Calculated properties

We ran r2SCAN meta-GGA on monoclinic MoNb4Ti2Hf [C2/m, monoclinic] and found that its unit-cell volume (48 atoms) is 860.2 Å³.